BaBiSnF7 (P4/nmm) | r²SCAN | total magnetic moment 0.00 μB/formula unit
K4Pt3Sb2 (P-3m1) | r2SCAN+rVV10 | total spin moment 0.00 μB per formula unit
Ca5VO6 (C2/m) | r²SCAN | net magnetic moment 0.00 μB/formula unit
La2MnO2Se2 (P-4m2) | r²SCAN | net moment 0.00 μB per formula unit
MnFe3GeTe2Br2 (P3m1) | r²SCAN (remark: the magnetic order is undecided) | magnetic moment 1.99 μB per formula unit
MoPd6Zn (P4/mmm) | r²SCAN | net magnetic moment 0.00 μB/formula unit
ScNi2Si3 (I4/mmm) | PBE | magnetic moment per formula unit 0.00 μB
KMn3O6 (Cmcm) | PBE | total spin moment per formula unit 10.0 μB